Simulation summary

[hybrid DFT (HSE06)] BaHfO9Si3 (space group P-6c2, no. 188), H in an interstitial position: transition level above valence band (+1/-1) = 4.24 eV, transition level below conduction band (+1/-1) = 2.23 eV
[r²SCAN with HSE06 band edges] Sc2(CN2)3 (space group R-3c), P on N's site (remark: further charges may be stable): transition level above valence band (+4/+2) = 0.80 eV, transition level below conduction band (+4/+2) = 3.86 eV, transition level above valence band (+1/0) = 1.55 eV, transition level below conduction band (+1/0) = 3.11 eV
[hybrid DFT (HSE06)] cubic Sc2O3 (space group Ia-3), Mg on Sc's site next to a vacancy of O (remark: at or just beyond a band edge in HSE06): transition level above valence band (-1/-2) = 5.72 eV, transition level below conduction band (-1/-2) = -0.03 eV
[DD-RSH-CAM] F5HfRb (space group Cmce, no. 64), substitutional Sc on the Hf site: transition level above valence band (+1/0) = 2.69 eV, transition level below conduction band (+1/0) = 10.51 eV, transition level above valence band (0/-1) = 4.09 eV, transition level below conduction band (0/-1) = 9.10 eV
[r²SCAN with HSE06 band edges] tribarium diarsenate (space group R-3m, no. 166), substitutional K on the Ba site, site 6c at 0 0 0.21 (remark: further charges may be stable): transition level above valence band (0/-1) = 1.34 eV, transition level below conduction band (0/-1) = 4.94 eV
[hybrid DFT (HSE06)] cadmium pyroborate (space group P-1, no. 2), Cd monovacancy, site 2i at 0.23 0.35 0.09: transition level above valence band (0/-2) = 1.37 eV, transition level below conduction band (0/-2) = 2.99 eV
[r²SCAN with HSE06 band edges] RuSi4P4 (space group P1), C on P's site, site 1a at 0.77 0.64 0.56: transition level above valence band (0/-1) = 0.06 eV, transition level below conduction band (0/-1) = 2.18 eV
[r²SCAN+rVV10 with HSE06 band edges] AgAl3As2Te2 (space group P-4m2), Tb on Ag's site (remark: further charges may be stable; 4f levels left out): transition level above valence band (+2/+1) = 0.93 eV, transition level below conduction band (+2/+1) = 0.60 eV
[r²SCAN with HSE06 band edges] Li2MgSi (space group P-43m, no. 215), Li monovacancy, site 1a at 0 0 0 (remark: Its formation energy is below zero at every Fermi level, so either the crystal takes up this defect in bulk, or a competing phase that would limit it isn't listed): transition level above valence band (0/-1) = 0.01 eV, transition level below conduction band (0/-1) = 0.49 eV
[DD-RSH-CAM] YSi3N5 (space group P212121), interstitial Si: transition level above valence band (0/-2) = 4.67 eV, transition level below conduction band (0/-2) = 1.23 eV
[r²SCAN with HSE06 band edges] Bi6MgO16S2 (space group C2, no. 5), substitutional Fe on the Mg site: transition level above valence band (+2/+1) = 0.67 eV, transition level below conduction band (+2/+1) = 3.63 eV, transition level above valence band (+1/0) = 2.43 eV, transition level below conduction band (+1/0) = 1.87 eV
[hybrid DFT (HSE06)] magnesium metagermanate ilmenite, O monovacancy: transition level above valence band (-1/-2) = 5.87 eV, transition level below conduction band (-1/-2) = 0.06 eV
[hybrid DFT (HSE06)] Bi4Se3S3 (space group Pmc21), S vacancy, site 2b at 0.5 0.45 0.27 (remark: further charges may be stable): transition level above valence band (+2/0) = 1.39 eV, transition level below conduction band (+2/0) = 0.29 eV
[hybrid DFT (HSE06)] Ba2LaTaO6 (space group P21/c), F on O's site, site 4e at 0.2 0.0 0.27 (remark: further charges may be stable): transition level above valence band (+1/0) = 5.09 eV, transition level below conduction band (+1/0) = 0.00 eV
[r²SCAN with HSE06 band edges] CaF2 (space group Fm-3m), O on F's site: transition level above valence band (+2/+1) = 0.69 eV, transition level below conduction band (+2/+1) = 8.76 eV, transition level above valence band (+1/0) = 1.88 eV, transition level below conduction band (+1/0) = 7.57 eV, transition level above valence band (0/-1) = 4.16 eV, transition level below conduction band (0/-1) = 5.29 eV
[r²SCAN with HSE06 band edges] ferroelectric lithium metaniobate (space group R3c, no. 161), substitutional Cu on the Nb site (remark: further charges may be stable): transition level above valence band (-2/-3) = 2.65 eV, transition level below conduction band (-2/-3) = 2.38 eV, transition level above valence band (-3/-4) = 3.82 eV, transition level below conduction band (-3/-4) = 1.21 eV
[r²SCAN+rVV10 with HSE06 band edges] sulvanite-type copper vanadium telluride, native Te interstitial (remark: further charges may be stable): transition level above valence band (+2/+1) = 0.29 eV, transition level below conduction band (+2/+1) = 0.80 eV, transition level above valence band (+1/-1) = 0.58 eV, transition level below conduction band (+1/-1) = 0.52 eV
[r²SCAN+rVV10 with HSE06 band edges] triclinic niobium trisulphide, substitutional Cl on the S site, site 2i at 0.04 0.13 0.84: transition level above valence band (+1/-1) = 0.58 eV, transition level below conduction band (+1/-1) = 0.51 eV
[DD-RSH-CAM] monoclinic bismuth trioxide, substitutional F on the O site, site 4e at 0.28 0.2 0.21: transition level above valence band (+1/-1) = 3.29 eV, transition level below conduction band (+1/-1) = 0.60 eV
[DD-RSH-CAM] Ca3AlP3 (space group Pnma), interstitial H: transition level above valence band (+1/-1) = 1.28 eV, transition level below conduction band (+1/-1) = 0.45 eV
[r²SCAN with HSE06 band edges] GaNOZn (space group Pca21, no. 29), substitutional Li on the Zn site (remark: further charges may be stable): transition level above valence band (0/-1) = 0.89 eV, transition level below conduction band (0/-1) = 1.78 eV
[r²SCAN with HSE06 band edges] BaCF2O3Zn (space group P63/m, no. 176), H in an interstitial position: transition level above valence band (+1/-1) = 4.71 eV, transition level below conduction band (+1/-1) = 2.43 eV
[r²SCAN+rVV10 with HSE06 band edges] CsLiHgTe2 (space group I-4m2), Te vacancy: transition level above valence band (+2/0) = 0.56 eV, transition level below conduction band (+2/0) = 0.94 eV, transition level above valence band (0/-1) = 1.26 eV, transition level below conduction band (0/-1) = 0.24 eV, transition level above valence band (-1/-2) = 1.28 eV, transition level below conduction band (-1/-2) = 0.22 eV
[DD-RSH-CAM] ordered Mg0.75Hg0.25Se (space group P-43m, no. 215), H in an interstitial position: transition level above valence band (+1/-1) = 2.46 eV, transition level below conduction band (+1/-1) = 0.57 eV